DFT results

- Sr2RhSi (strontium rhodium silicide) (space group Amm2, #38): r²SCAN energy width ΔE of the hyperbolic window 0.52 eV, average interband ε₂ between 800 and 2500 nm 17